Computed values

1. Na3BaMo4O12 (Im-3, No. 204): r²SCAN (remark: the magnetic order is undecided) magnetic moment 0.72 μB per formula unit
2. Ba5Sc6O14 (Cmc2_1, No. 36): r²SCAN magnetic moment 0.00 μB/formula unit
3. NaLaOsH6 (F-43m): r2SCANh total spin moment 0.00 μB per formula unit
4. Ir3GaSb (P4/nmm, No. 129): r²SCAN total magnetic moment per formula unit 0.00 μB
5. Cu2Si2O5 (C2): r2SCAN+U+rVV10 magnetic moment 0.00 μB per formula unit
6. KRuAs (P4/nmm): r2SCAN+rVV10 total magnetic moment 0.00 μB/formula unit
7. VP2S6 (R3, No. 146): LDA (remark: another spin order may be lower) total spin moment 1.00 μB per formula unit
8. SrCuMnSe3 (P2_1/m, No. 11): BEEF-vdW magnetic moment 4.00 μB/formula unit